r2SCAN+U gives monoclinic Sr2Mn(PO4)(P2O7) (space group P21/c, No. 14) a saturation magnetisation μ_0M_s of 0.22 T.

r²SCAN gives HfTi2N3 (space group Immm) a Hf 5d projected DOS at the Fermi level (states/eV per Hf atom) of 0.25, a Ti 3d projected DOS at the Fermi level (states/eV per Ti atom) of 0.89 and a N 2p projected DOS at the Fermi level (states/eV per N atom) of 0.10.

r²SCAN predicts that monoclinic Ti4GaSn (space group C2/m, No. 12) has a CIE 1976 lightness of 78, a colour parameter a* of 0.00, a yellowness (b*) of 1 and a CIELAB chroma of 1.

r²SCAN predicts that cubic Pt3Al has a theoretical E_gap of 0.00 eV.

PET-OMAD-S (machine-learned potential) gives tetragonal Sc2PdCu (space group P4/mmm, No. 123) (remark: without LO-TO splitting) a maximum zone-center phonon frequency (no LO-TO splitting) of 259 1/cm.

r2SCAN with HSE06 band edges gives ScPd2Ga on c-BN(110) (remark: this method failed its lab check) a Schottky barrier height for electrons of 2.74 eV and a Schottky barrier height for holes of 3.04 eV.

r²SCAN gives CrB-type YSi (space group Cmcm) a ħω_p of 3.83 eV, an rms Fermi velocity ⟨v_F²⟩^(1/2) of 5.10 ×10⁵ m/s, an interconnect figure of merit ρλ of 17.7 ×10⁻¹⁶ Ω m², a minimum plasma frequency of 2.09 eV, a maximum plasma frequency of 5.63 eV and a resistivity scaling figure of merit ρλ for the best axis of 8.19 ×10⁻¹⁶ Ω m².

r2SCAN+rVV10 gives Li2Pb2TeSe2 (space group R-3m) a ρ of 6.50 g cm⁻³, an energy relative to competing phases of 35 meV/atom and an E_coh of 3.37 eV/atom.